First-principles data

Formula; Space group; Functional; Result
Sr6GaN5; P63/mcm; r²SCAN; "closest Ga–N contact distance 1.89 angstrom; closest Sr–N contact distance 2.59 angstrom"
GaAl3P4; P-43m; r²SCAN; "closest Al–P contact distance 2.37 angstrom; closest Ga–P contact distance 2.37 angstrom"
Zr₅SiBi₃; P6₃/mcm; r²SCAN; "closest Zr–Si contact distance 2.69 angstrom; closest Zr–Zr contact distance 2.96 angstrom; closest Zr–Bi contact distance 3.06 angstrom"
TlScSe₂; R3̄m; r2SCAN+rVV10; "closest Sc–Se contact distance 2.72 angstrom; closest Tl–Se contact distance 3.25 angstrom"
NdZn; Pm-3m; r²SCAN; closest Nd–Zn contact distance 3.18 angstrom
MgTi₂Pd₄Zn; R3̄m; r²SCAN; "closest Ti–Pd contact distance 2.65 angstrom; closest Pd–Zn contact distance 2.68 angstrom; closest Mg–Pd contact distance 2.71 angstrom"
ordered GaSb₀.₂₅As₀.₇₅; P4̄3m; r2SCAN+rVV10; "closest Ga–As contact distance 2.47 angstrom; closest Ga–Sb contact distance 2.58 angstrom"
GdCo₄B₄; P4₂/nmc; r²SCAN; "closest B–B contact distance 1.76 angstrom; closest Co–B contact distance 2.05 angstrom; closest Gd–Co contact distance 2.83 angstrom"
RbTlCl₂; P4/mmm; r2SCAN+rVV10; "closest Rb–Cl contact distance 3.32 angstrom; closest Tl–Cl contact distance 3.32 angstrom"
Sc₂Au₄ZnSn; R3̄m; r²SCAN; "closest Au–Zn contact distance 2.70 angstrom; closest Sc–Au contact distance 2.77 angstrom; closest Au–Sn contact distance 2.95 angstrom"
MgFeRh₂; P4/mmm; r²SCAN; "closest Fe–Rh contact distance 2.58 angstrom; closest Mg–Rh contact distance 2.69 angstrom"
YAgF₄; I4₁md; r²SCAN; "closest Y–F contact distance 2.12 angstrom; closest Ag–F contact distance 2.25 angstrom"